Calculated properties

Ag₂BeSnTe₄ [No. 121] / GW (G0W0@HSE06) / quasiparticle weight at valence top 0.71 / quasiparticle weight at conduction bottom 0.72
CoPtGa2Te6 [P21/m] / r2SCAN+rVV10 / formation energy -0.3 eV/atom